DFT results

We ran r²SCAN on Pt3Rh4Fe2 in P-1 and found that its closest Rh–Rh contact distance is 2.63 angstrom, its Fe–Rh nearest-neighbor distance is 2.65 angstrom, its closest Pt–Pt contact distance is 2.65 angstrom and its Fe–Pt nearest-neighbor distance is 2.66 angstrom.